compound & space group & functional & remark & result \\
\hline
Ba$_3$CF$_7$O$_3$Sc & #63 & r2SCAN & - & cell volume V 922.2 Å³; number of formula units Z 4 \\
Co$_3$FeGa$_4$ & #123 & HSE06 & doubtful: the cell isn't fully relaxed & volume of the unit cell (Z = 1) 102.2 Å³; volume per atom 12.78 Å³ \\
Bi$_3$In$_3$Sc$_{10}$ & #189 & r2SCAN & - & unit cell volume 385.4 Å³; number of formula units Z 1 \\
AsIn$_2$Sb & #31 & MACE-MPA-0 (machine-learned potential) & - & conventional cell volume 262.3 Å³; number of formula units Z 2; volume per atom 32.79 Å³ \\